Computed values

| compound | space group | expt. | functional | remark | result |
|---|---|---|---|---|---|
| Rb2Zr5Se6S2 | P-3m1 | - | r2SCAN, for the best-conducting or the mean polarisation | above a zero of ε1 at 1.76 eV that is too damped to count | lowest plasmon excitation energy (polarization-averaged or polarized along the best-conducting direction) 15.11 eV |
| ordered Ta0.5Nb0.5Ag | P4/mmm | - | DFT-r2SCAN | - | lowest optical-branch frequency at the BZ center (negative for an imaginary mode) 91.48 cm-1 |
| Zr5BSb3 | P63/mcm | - | a learned potential, quasi-harmonic to first order, on a structure that the potential relaxed and DFT didn't | - | linear thermal expansion coefficient α_c at 300 K calculated with a machine learning interatomic potential 10.8 ppm/K |
| BiTeCl | P21/m | - | r2SCAN+rVV10 | - | net spin moment 0.00 μB per atom |
| Hg4BClF3 | Pm | - | r2SCAN+rVV10 | - | ρ 7.26 g/cc; energy of cohesion 2.91 eV per atom; DOS at E_F 0.08 per eV per atom |
| Ta2Os3Ir3 | Cmmm | - | DFT-PBE | - | volume 15.1 Å3/atom |
| KMnP | P4/nmm | - | r2SCAN+rVV10 | - | conduction-band effective mass 1.54 m₀ |
| ordered Hf0.5Zr0.5VN2 | Cmmm | - | DFT-PBEsol | not the ground state | formation energy per atom -1.41 eV per atom |
| Y2Pt4CdIn | P4/mmm | - | DFT-r2SCAN | - | formation energy per atom -0.94 eV per atom |
| ordered Na0.5Li0.5Sr3IrO6 | R32 | - | MACE-MPA-0 (machine-learned potential) | - | volume 14.3 Å3/atom |
| Mg2MnPBr3 | Pmm2 | - | DFT-r2SCAN | - | maximum local moment m_max 3.78 Bohr magnetons; magnetization 0.00 T; E(lowest non-FM order) − E(FM) -544.3 meV per magnetic atom |
| FrUTaO6 | P41 | - | DFT-r2SCAN | - | G 57 GPa; Young's modulus 139 GPa |
| perovskite KMgF3 | - | longitudinal speed of sound = 6.683 km/s (cubic perovskite, 298 K, Hill average of single-crystal elastic constants, ultrasonic pulse), transverse speed of sound = 3.934 km/s (cubic perovskite, 293 K, Hill average of single-crystal elastic constants, ultrasonic pulse), Debye temperature = 556.5 K (cubic perovskite, 293 K, from elastic constants, from room-temperature elastic constants, Hill average, ultrasonic pulse) | DFT-PBEsol | - | longitudinal sound velocity v_l (polycrystalline) 6.624 km s⁻¹; transverse elastic wave velocity in the polycrystal 3.895 km s⁻¹; θ_D from the mean sound velocity 551.6 K |
| CsScSe2 | R-3m | - | DFT-r2SCAN | - | calculated E_g^dir 2.40 eV |
| YMg3Al5Si3N12 | P1 | - | DFT-r2SCAN | - | volume 11.0 Å3/atom |
| K2AuSb | Cmcm | - | r2SCAN+rVV10 with independent particles and HSE06's gap, at long wavelengths | - | long-wavelength birefringence in the independent-particle approximation 0.649; static refractive index in the independent-particle approximation 2.76 |